| compound | space group | system | functional | remark | result |
|---|---|---|---|---|---|
| Cu4Y3Ge4 (001) surface | Immm, orthorhombic | YGe2-terminated, with Y beneath and, on the other side, Y-terminated, with 2 Cu beneath | DFT-r2SCAN | - | mean surface energy 1.57 J/m²; mean tensile surface stress averaged over directions 1.4 N/m |
| WPb2O5 | C2/m, monoclinic | - | Boltzmann equation in r2SCAN | - | mean width of the phonons, as a share of their frequency, at 300 K by the Boltzmann equation in r2SCAN 20.49 % |
| NiAs-type MgTe | P6_3/mmc, hexagonal | +4.5% equibiaxial strain in (0001), other strain components zero | PET-OMAD-S (machine-learned potential) | - | energy relative to the unstrained cell 34.11 meV/atom; mean in-plane stress, positive in tension 4.281 GPa |
| Ca6ZrS8 | Fm-3m | - | DFT-r2SCAN | - | electrons per atom (filled shells, Zr 4d) 2.5; electrons per atom (filled shells, S 3p) 5.3; band centre from the valence band top (filled shells, S 3p) -1.54 eV |
| BiZnCa2Sb | Cmc2_1, orthorhombic | - | r2SCAN+rVV10 and r2SCAN | - | mean electronic permittivity 12.88 |
| GeSi7O16 | P3121 | - | Boltzmann equation in r2SCAN | - | mean width of the phonons, as a share of their frequency, at 300 K by the Boltzmann equation in r2SCAN 1.85 % |
| Rh4La6Ca | P1, triclinic | - | DFT-r2SCAN | - | plasma frequency 1.71 eV; rms Fermi velocity 2.22 ×10⁵ m/s; resistivity times mean free path 40.5 ×10⁻¹⁶ Ω m²; lowest plasma frequency 1.60 eV; highest plasma frequency 1.81 eV; resistivity times mean free path along best axis 37.3 ×10⁻¹⁶ Ω m² |
| Sr6AsP2At3 | C2/m, monoclinic | -1% uniaxial strain parallel to [100] | DFT-r2SCAN | doubtful | mean electron mass 0.45 electron masses |
| Ti4RhCo3 | P4/mmm | on the lattice of Sc4RhCo3 | DFT-PBEsol | - | net moment 0.40 μB per atom |
| Si8BC6N | Pm, monoclinic | non-spin-polarized | DFT-r2SCAN | - | energy of formation -0.30 eV per atom |
| C54 TiGe2 | - | - | DFT (LDA) | - | lowest optical phonon at the zone centre (negative if imaginary) 92.59 cm⁻¹ |
| TiIr | Cmcm | (010) surface, 12.2 Å film | r2SCAN+SOC | - | density of states within about 0.4 eV of the Fermi level 0.869 states/eV per atom |
| PdK4P2S8 | P-1, triclinic | - | PBEsol+DMFT | - | largest lasting moment of a d shell in the paramagnet 0.016 μB; largest instantaneous moment of a d shell 0.808 μB |
| Ti3O | R32, rhombohedral | - | DFT-PBEsol | - | density 5.000 g/cm³; mean distance to the nearest neighbour 2.052 Å; lattice constant a 5.082 Å; lattice constant c 28.44 Å; mean distance from the Ti site to its 2 nearest neighbours 2.053 Å |
| LaKSiO4 | P2_1/c, monoclinic | - | DFT-HSE06 | - | calculated least direct gap 6.46 eV |
| PdPtAl2 | P21 | - | DFT-r2SCAN | - | elastic constant (C46) 2.5 GPa |